{"compound": "B2 TiRe", "method": "r²SCAN", "cell volume (2 atoms) [Å³]": 29.90}
{"compound": "ScIr2CuB2", "space_group": "Cmmm, #65", "method": "GGA-PBEsol", "unit cell volume (Z = 2) [Å³]": 146.3}
{"compound": "KAgBr3", "space_group": "C2/m", "method": "r²SCAN+rVV10", "unit-cell volume (20 atoms) [Å³]": 590.8}
{"compound": "Ca3SnPb2Hg3O6Cl6", "space_group": "Cm, #8", "method": "GGA-PBEsol", "volume of the unit cell (42 atoms) [Å³]": 846.7}
{"compound": "rock-salt RbF", "space_group": "Fm-3m", "method": "SCAN", "cell volume (8 atoms) [Å³]": 176.7}
{"compound": "Y2Cu12Al5", "space_group": "R-3m, #166", "method": "r²SCAN", "volume of the conventional unit cell (hexagonal axes, Z = 3) [Å³]": 812.2}
{"compound": "CsScMnI6", "space_group": "P312, #149", "method": "GGA-PBEsol", "unit-cell volume [Å³]": 405.3, "number of formula units Z": 1, "volume per atom [Å³]": 45.03}
{"compound": "BaFeTe3", "space_group": "P-1", "method": "r²SCAN", "unit cell volume (Z = 16) [Å³]": 2775}
{"compound": "ZnCdF4", "space_group": "Cmmm, #65", "method": "PET-MAD-S 1.6+D3(BJ) (machine-learned potential)", "volume of the conventional unit cell [Å³]": 158.7, "number of formula units Z": 2}
{"compound": "In2SnTe3S2", "space_group": "P1", "method": "GGA-PBEsol", "cell volume V [Å³]": 288.1, "number of atoms in the cell": 8}
{"compound": "Ni6ZnP", "space_group": "R-3m, #166", "method": "r²SCAN", "cell volume V (hexagonal axes) [Å³]": 258.7, "number of atoms in the cell": 24}
{"compound": "Ca3YZr2N6", "space_group": "C2/m, #12", "method": "r²SCAN", "unit cell volume [Å³]": 331.9, "number of formula units Z": 2}
{"compound": "Ta2Nb7", "space_group": "C2/m, #12", "method": "HSE", "volume of the conventional unit cell [Å³]": 322.3, "number of formula units Z": 2}
{"compound": "CaYIn6", "space_group": "P4/mmm, #123", "method": "r²SCAN", "unit cell volume [Å³]": 200.1, "number of formula units Z": 1, "volume per atom [Å³]": 25.01}
{"compound": "Pa2IrSb4", "space_group": "P-4m2, #115", "method": "GGA-PBE", "volume of the unit cell (Z = 1) [Å³]": 178.2}
{"compound": "Ba2BiTaO6", "space_group": "C2/m", "method": "r²SCAN", "unit cell volume [Å³]": 316.0, "number of atoms in the cell": 20, "volume per atom [Å³]": 15.80}
{"compound": "CuWO3", "space_group": "P-62m, #189", "method": "r²SCAN", "unit-cell volume (Z = 3) [Å³]": 184.3}
{"compound": "Ba2HgF6", "space_group": "P-3m1, #164", "method": "r²SCAN0", "conventional cell volume (9 atoms) [Å³]": 146.2}
{"compound": "Li2Zn2PAs", "space_group": "R3m", "method": "GGA-PBE", "unit-cell volume (hexagonal axes, 18 atoms) [Å³]": 302.3}
{"compound": "Hf3Fe4In", "space_group": "R-3m", "method": "rVV10", "cell volume (hexagonal axes, Z = 3) [Å³]": 372.1}
{"compound": "Sr2Mg2CdAgSn4", "space_group": "C222, #21", "method": "MS-PBEl", "unit-cell volume (Z = 2) [Å³]": 551.0}
{"compound": "Mg3Ga2N4", "space_group": "C2/c, #15", "method": "GGA-PBE", "volume of the unit cell (36 atoms) [Å³]": 421.7}
{"compound": "Mg5SSeTe3", "space_group": "R3m, #160", "method": "MACE-MPA-0+D3(BJ) (machine-learned potential)", "volume of the unit cell (hexagonal axes) [Å³]": 882.6, "number of atoms in the cell": 30, "volume per atom [Å³]": 29.42}
{"compound": "Mg2CdZnO4", "space_group": "P4mm, #99", "method": "SevenNet-l3i5 (machine-learned potential)", "volume of the unit cell (8 atoms) [Å³]": 88.41, "volume per atom [Å³]": 11.05}
{"compound": "Ca2TiPt3Ge4", "space_group": "P-4m2, #115", "method": "r²SCAN", "unit cell volume (Z = 1) [Å³]": 189.4}
{"compound": "Rb2HfI6", "space_group": "Fm-3m, #225", "method": "r²SCAN", "unit cell volume (36 atoms) [Å³]": 1583}
{"compound": "L12 Pd3Pt", "space_group": "Pm-3m, #221", "method": "LDA", "cell volume [Å³]": 57.31, "number of atoms in the cell": 4, "volume per atom [Å³]": 14.33}
{"compound": "BiSb2S3", "space_group": "P3m1, #156", "method": "PBE+D3(BJ)", "unit cell volume [Å³]": 303.3, "number of atoms in the cell": 12}
{"compound": "Ba2SrIn2O6", "space_group": "I4/mmm, #139", "method": "r²SCAN", "unit cell volume (Z = 2) [Å³]": 365.0, "volume per atom [Å³]": 16.59}
{"compound": "Mo3Ag", "space_group": "Pm-3m, #221", "method": "PBE+SOC", "cell volume (Z = 1) [Å³]": 63.62}
{"compound": "ZrAgSn", "space_group": "P63mc, #186", "method": "GGA-PBEsol", "cell volume (6 atoms) [Å³]": 120.6}
{"compound": "Ge3SiO8", "space_group": "C2/m, #12", "method": "r²SCAN", "unit cell volume [Å³]": 214.6, "number of formula units Z": 2}